Calculated properties

At the r2SCAN level, Fe4TaTi5 (P4/mmm, No. 123) shows a resistivity–mean free path product along the worst axis of 41.1 ×10⁻¹⁶ Ω m². According to r2SCAN, HfSc3Li3S8 (R-3m, No. 166) has a Sc quadrupolar coupling constant CQ (absolute value) of 0.625 MHz, a highest-frequency Sc NQR line of 0.131 MHz, a Vzz(Hf) of 0.32 ×10²¹ V/m², a hafnium electric field gradient (EFG) asymmetry parameter of 0.00, a Hf quadrupolar coupling constant CQ (absolute value) of 25.9 MHz and a highest-frequency Hf NQR line of 5.55 MHz. According to r2SCAN, V3Mo8 (C2/m) has a width of the photon-energy range with hyperbolic dispersion of 0.00 eV and an absorptive part ε2 of the interband dielectric function averaged from 800 to 2500 nm of 37. At the PET-OMat-S (machine-learned potential) level, WVP2 (P-3m1, No. 164) shows a formation energy from the elements of -0.61 eV per atom. At the r2SCAN+rVV10 level, ReAg3Br7 (Cm, No. 8) shows a Re spin moment magnitude (with SOC) of 1.77 μ_B. At the r2SCAN+rVV10 level, the BiSbO3(100) surface (Pnnm, No. 58) (top layer Bi, then Sb) shows an average surface stress (fxx + fyy)/2 (positive in tension) of 0.0 N/m. At the r2SCAN level, Sc3RhIn2Al3 (P-62m) shows a 400–700 nm absorption cross section per volume of a sphere in water in the small-particle limit of 15 μm²/μm³ and a 700–1350 nm absorption cross section per volume of a sphere in water in the small-particle limit of 5.6 μm²/μm³. At the r2SCAN+rVV10 level, a rhombohedral Ni3S2(21-31)/orthorhombic TiSi(110) stack, lattice match 2 shows an ideal work of separation (W_sep) of 1.90 J/m2, a smallest cross-interface atomic separation of 2.16 Å and a contact potential of 1.24 eV. According to HSE06, Cl on O's site in amorphous SiO2 (mean over sites) (remark: this method missed its lab check; a learned potential made the glass; HSE06 spreads holes too much in silica) has a -1 → 0 charge transition level above the valence band top, atoms fixed in the relaxed structure of charge state -1 of 2.10 eV and a vertical defect level below Ec, charge state -1 to 0 of 5.39 eV. At the r2SCAN+rVV10 level, the neutral strontium vacancy (VSr) in Pd3SrLi9 (C2/m, No. 12) shows a change in net magnetic moment per vacancy of 0.00 μ_B. At the r2SCAN + SOC level, CaP2 (P21/c, No. 14) (remark: The undoped crystal's own electrons and holes change the coefficient by 10 μV/K or more up to 10¹⁸ per cm³ at 900 K, and the second set's often at heavier doping and lower temperature too. Those values hang on the gap, and on giving electrons and holes the same relaxation time. r2SCAN usually makes a gap too narrow. HSE06 gives these bands a gap of 1.52 eV) shows a Seebeck coefficient along the most conductive principal axis at 600 K without doping of 194 μV/K, a Seebeck coefficient along the most conductive principal axis at 900 K without doping of 104 μV/K, an intrinsic thermopower along the second most conductive direction at 600 K of 208 μV/K, an intrinsic thermopower along the second most conductive direction at 900 K of 127 μV/K, an intrinsic thermopower along the third most conductive direction at 600 K of -426 μV/K and an intrinsic thermopower along the third most conductive direction at 900 K of -293 μV/K. According to r2SCAN+rVV10, a cubic CaF2(110)/cubic ZnSe(110) stack has an ideal work of separation (W_sep) of 0.72 J/m2, a smallest cross-interface atomic separation of 2.05 Å and an interface dipole Δ of -1.99 eV. At the r2SCAN level, Rh7Cr3 (Amm2, No. 38) shows a formation energy from the elements of -0.10 eV per atom. At the r2SCAN+U shifted to the HSE06 gap level, VMnF5 (Immm, No. 71) shows a zero-frequency electronic refractive index of 1.50, an optical dielectric constant of 2.26, an index of refraction at 589 nm of 1.52, a birefringence in the long-wavelength limit of 0.046, a birefringence value (Δn) at λ = 589 nm of 0.051 and an Abbe number Vd of 54. According to r2SCAN, Sn2MgSr (Pnma, No. 62) has a DOS at EF of 0.19 per eV per atom. At the PBEsol level, SnGeAs2 (I-42d, No. 122) shows a mean atomic volume of 23.9 Å^3/atom.